compound, space group, system, functional, result
In4P3Sb, Amm2, -0.75% biaxial strain in the (100) plane, r²SCAN, wavenumber of the lowest-lying optical phonon at the Brillouin zone centre (negative if imaginary) 36.34 1/cm
C13H8Cl4N2, P-1, -, r²SCAN+rVV10 shifted to the HSE06 gap, long-wavelength limit of the optical refractive index n_∞ 1.84; electronic part of the relative permittivity (ε_el) 3.40; refractive index at 589 nm 1.91; Δn(λ → ∞) 0.394; refractive-index anisotropy at 589 nm 0.472; Abbe coefficient 16
HfIr5Sc4, P4/mmm, -, r²SCAN, number of electrons in occupied 3d states per Sc atom 1.9; centroid of the occupied Sc 3d PDOS (E_F = 0) -3.00 eV; number of electrons in occupied 5d states per Hf atom 3.0; centroid of the occupied Hf 5d PDOS (E_F = 0) -3.91 eV; number of electrons in occupied 5d states per Ir atom 8.1; centroid of the occupied Ir 5d PDOS (E_F = 0) -3.20 eV
NbWSe4, P2/m, -, HSE06, calculated E_gap 0.00 eV